Calculated properties

r²SCAN predicts that BaPd2GaSn (P4/nmm) has a resistivity times mean free path along worst axis of 44.9 ×10⁻¹⁶ Ω m².
r²SCAN gives AlMg<sub>3</sub>Sr<sub>4</sub> (#123) a resistivity times mean free path along worst axis of 23.4 ×10⁻¹⁶ Ω m².
r2SCAN+rVV10 predicts that CuSbSe<sub>3</sub> (#36) has a resistivity times mean free path along worst axis of 54.7 ×10⁻¹⁶ Ω m².
r2SCAN+rVV10 gives SnInSe (#139) a resistivity times mean free path along worst axis of 32.3 ×10⁻¹⁶ Ω m².
r²SCAN gives Ga<sub>4</sub>Rh<sub>3</sub>Fe (#123) a resistivity times mean free path along worst axis of 26.3 ×10⁻¹⁶ Ω m².
r²SCAN gives Rh4AuZnGa2 (P4/mmm) a resistivity times mean free path along worst axis of 11.2 ×10⁻¹⁶ Ω m².
r²SCAN gives PdCo<sub>2</sub>Sc<sub>4</sub> (#166) a resistivity times mean free path along worst axis of 21.6 ×10⁻¹⁶ Ω m².
r²SCAN predicts that Al<sub>5</sub>InSc<sub>2</sub> (#38) has a resistivity times mean free path along worst axis of 14.2 ×10⁻¹⁶ Ω m².